## RhPd5Pt6 (Immm)
r²SCAN results
resistivity times mean free path along worst axis: 7.45 ×10⁻¹⁶ Ω m²
spin polarisation of current: 25 %

## monoclinic Pd5Rh2La4 (P2/m, #10)
r²SCAN results
resistivity times mean free path along worst axis: 36.4 ×10⁻¹⁶ Ω m²